Tl2NiCl5 in No. 123 by r2SCAN+U+rVV10 → mean electron effective mass 2.40 electron masses